Ru3Sn [Pm-3n] was studied in r²SCAN, where its total magnetic moment equals 3.74 μB/formula unit.

Within r²SCAN, Au<sub>3</sub>Al [Pm-3m] is found to have a total magnetic moment of 0.00 μB/formula unit.

FeSi (iron monosilicide) [I-4m2] was studied in r²SCAN, where its total magnetic moment equals 0.00 μB/formula unit.

YRuVO<sub>6</sub> [P-1] was studied in r²SCAN, where its total magnetic moment equals 0.13 μB/formula unit.

BiRuTe [P2<sub>1</sub>/c] was studied in r²SCAN, where its total magnetic moment equals 0.00 μB/formula unit.

Within r²SCAN, Hf9Mo4Ge [P63/mmc] is found to have a total magnetic moment of 0.00 μB/formula unit.

Within r²SCAN, Hf<sub>4</sub>SiBi<sub>2</sub> [I4/mcm] is found to have a total magnetic moment of 0.00 μB/formula unit.

Within r2SCAN+rVV10, C<sub>12</sub>H<sub>36</sub>Cl<sub>3</sub>CrO<sub>6</sub>S<sub>6</sub> [R-3] is found to have a total magnetic moment of 3.00 μB/formula unit.

BaMgSiO<sub>4</sub> (barium magnesium orthosilicate) [P6<sub>3</sub>] was studied in r²SCAN, where its total magnetic moment equals 0.00 μB/formula unit.

Ge2TeSe3 [Cmm2] was studied in r2SCAN+rVV10, where its total magnetic moment equals 0.00 μB/formula unit.

Within r²SCAN, Sr<sub>6</sub>NiCu [P-31c] is found to have a total magnetic moment of 0.00 μB/formula unit.

Within r2SCAN+rVV10, ScAuSi [P-6m2] is found to have a total magnetic moment of 0.00 μB/formula unit.

LaTiSbO [P4/nmm] was studied in r2SCAN+rVV10, where its total magnetic moment equals 0.00 μB/formula unit.

Hf<sub>3</sub>B [Cmcm] was studied in r²SCAN, where its total magnetic moment equals 0.00 μB/formula unit.

Within r2SCANh, La<sub>4</sub>Ga<sub>2</sub>O<sub>9</sub> cuspidine is found to have a total magnetic moment of 0.00 μB/formula unit.

Within r²SCAN, Li4Cr2H13 [C2/m] is found to have a total magnetic moment of 0.00 μB/formula unit.